First-principles data

TiSn3O8 [Immm] was studied in rigid-ion Morse (force field), where its highest phonon frequency at q = 0 for the cell used in the calculation equals 878.6 cm^-1 and its ΔE$_{mix}$ vs. P42/mnm SnO$_{2}$ and P42/mnm TiO$_{2}$ equals 6.825 meV atom⁻¹. Within r²SCAN+rVV10, Ga$_{2}$AsP(001) [P-4m2] [zincblende (100)] on Sr$_{4}$As$_{2}$O(001) [I4/mmm] is found to have a shortest film–substrate distance of 2.45 Å. Within r2SCAN, tetragonal SmRh$_{2}$B$_{2}$C [I4/mmm] is found to have an orbital-resolved DOS at E$_{F}$ for Sm 5d (eV⁻¹ per Sm atom) of 0.27, an orbital-resolved DOS at E$_{F}$ for Rh 4d (eV⁻¹ per Rh atom) of 0.47, an orbital-resolved DOS at E$_{F}$ for B 2p (eV⁻¹ per B atom) of 0.16 and an orbital-resolved DOS at E$_{F}$ for C 2p (eV⁻¹ per C atom) of 0.28. Cu2HgSnSe2Te2 [Fmm2] was studied in HSE06 (remark: doubtful), where its calculated E$_{g}$^dir equals 0.241 eV. The (010) surface of NiCuAl [Cmcm] (no spin) was studied in r2SCAN, where its surface energy σ equals 1.85 J m-2. Within LC-ωPBE, orthorhombic SrMgSnSe$_{4}$ [Fdd2] (r2SCAN+rVV10 optimized structure) is found to have a calculated minimum vertical gap between the valence and conduction bands of 7.48 eV. alpha-Al$_{4}$SiC$_{4}$ was studied in Boltzmann equation in the hybrid HSE06, where its relative weight of the Wigner coherence term in κ$_{lat}$ at 300 K (BTE with the HSE06 hybrid functional) equals 1.03 %, its κ$_{L}$ anisotropy (max/min) at 300 K from the HSE06 phonon BTE equals 1.61, its min. principal κ$_{L}$ (300 K, BTE, HSE06) equals 21.69 W m-1 K-1, its average fractional linewidth Γ/ω at T = 300 K from the HSE06 phonon BTE equals 0.85 % and its HSE06 lattice thermal conductivity κ$_{lat}$ at 300 K, averaged over x, y and z equals 30.54 W m-1 K-1. Mo13Sn2 [I4/mmm] was studied in r2SCAN, where its mass density equals 9.69 g cm⁻³, its cohesive energy equals 5.23 eV atom⁻¹ and its D(E$_{F}$) equals 0.546 per eV per atom. Within PET-OMat-S+D3(BJ) (machine-learned potential), monoclinic ScBr$_{2}$I [C2/m] (under an applied pressure of 2 GPa) is found to have a lowest optical-branch frequency at the BZ center (negative for an imaginary mode) of 46.02 cm^-1. rhombohedral NiCr$_{3}$S$_{6}$ [R-3] (temperature: 600 K) was studied in r2SCAN, where its phonon frequency below which 50% of the heat is carried for a grain size of 100 nm equals 74 cm^-1 and its phonon frequency below which 90% of the heat is carried for a grain size of 100 nm equals 150 cm^-1. the In$_{0.5625}$Ga$_{0.4375}$As$_{0.3125}$Sb$_{0.6875}$/InAs interface, (001) orientation, at the in-plane lattice constant of InAs was studied in HSE06 + spin-orbit coupling, where its conduction band lineup (InAs measured from In$_{0.5625}$Ga$_{0.4375}$As$_{0.3125}$Sb$_{0.6875}$) equals -0.478 eV, its valence band lineup (In$_{0.5625}$Ga$_{0.4375}$As$_{0.3125}$Sb$_{0.6875}$ measured from InAs) equals 0.560 eV, its calculated E$_{g}$(In$_{0.5625}$Ga$_{0.4375}$As$_{0.3125}$Sb$_{0.6875}$) equals 0.217 eV and its calculated E$_{g}$(InAs) equals 0.300 eV. Within r²SCAN+rVV10, monoclinic Sb$_{2}$S$_{3}$ [P2$_{1}$/c] (temperature: 300 K) is found to have a frequency ω at which the normalized cumulative κ$_{L}$ reaches 50% of 36 cm^-1 and a frequency ω at which the normalized cumulative κ$_{L}$ reaches 90% of 94 cm^-1. Within r²SCAN+U, BiCrWO6 [P42nm] is found to have a mean phonon frequency ⟨ω⟩ for Bi atoms of 107 cm^-1, a mean phonon frequency ⟨ω⟩ for Cr atoms of 287 cm^-1, a mean phonon frequency ⟨ω⟩ for W atoms of 192 cm^-1 and a mean phonon frequency ⟨ω⟩ for O atoms of 428 cm^-1. Within r2SCAN, BaBiO2F [P21/m] is found to have a volume per atom of 21.8 Å3/atom. Within HSE06, tetragonal Tl$_{2}$SBr$_{2}$Cl$_{4}$ [I4/mmm] is found to have a ΔE$_{f}$ of -0.49 eV atom⁻¹. Within MACE-MPA-0 (machine-learned potential), trigonal Mn$_{6}$C [P-31m] (remark: without LO-TO splitting) is found to have a top zone-centre optical mode of 605 cm^-1.